Formula & Symmetry & Case & Functional & γ [mJ/(mol K²)] \\
\hline
TiS & P63/mmc & - & PBEsol+DMFT & 4.768 \\
TaNbSi2C4 & P3m1 & -3% biaxial strain in the (10-10) plane & PBEsol+DMFT & 6.904 \\
La2PtNiZn4 & Amm2 & on the lattice of La2PtAuZn4 & PBEsol+DMFT & 11.744 \\
V$_6$N & P$\bar{3}$1m & - & PBEsol+DMFT & 31.682 \\